{"compound": "MnGe2", "space_group": "C2/m", "method": "r2SCAN", "remark": "doubtful", "conventional cell volume [Å³]": 174.2, "number of formula units Z": 4}
{"compound": "chalcopyrite CdSnAs2", "method": "r2SCAN+D3(BJ)", "conventional cell volume [Å³]": 446.9, "number of atoms in the cell": 16}
{"compound": "TiNb2CN2", "space_group": "P-3m1", "method": "r2SCAN", "conventional cell volume (Z = 1) [Å³]": 63.12}
{"compound": "YNiIr", "space_group": "Imma", "method": "r2SCAN", "conventional cell volume (12 atoms) [Å³]": 196.9}
{"compound": "LuScCu2O2S2", "space_group": "P4mm", "method": "r2SCAN", "conventional cell volume (8 atoms) [Å³]": 112.6}
{"compound": "2H-SnS2", "space_group": "P-3m1", "method": "PBEsol+D3(BJ)", "conventional cell volume [Å³]": 63.41, "number of atoms in the cell": 3, "volume per atom [Å³]": 21.14}
{"compound": "In7Sn3", "space_group": "C2/m", "method": "PBEsol", "conventional cell volume (Z = 2) [Å³]": 518.9, "volume per atom [Å³]": 25.95}
{"compound": "RbCrCl3", "space_group": "Pm-3m", "method": "PBE", "conventional cell volume [Å³]": 126.0, "number of atoms in the cell": 5}
{"compound": "CdGeN2", "space_group": "P41212", "method": "r2SCAN+rVV10", "conventional cell volume [Å³]": 213.8, "number of formula units Z": 4}
{"compound": "Pb2Sn2SeTe3", "space_group": "R3m", "method": "MACE-MPA-0 (machine-learned potential)", "conventional cell volume (hexagonal axes) [Å³]": 788.7, "number of atoms in the cell": 24, "volume per atom [Å³]": 32.86}
{"compound": "BaNpTiO6", "space_group": "P-31c", "method": "r2SCAN", "conventional cell volume (18 atoms) [Å³]": 289.6}
{"compound": "Ta4RhCo", "space_group": "P4/mcc", "method": "r2SCAN", "conventional cell volume [Å³]": 193.7, "number of atoms in the cell": 12}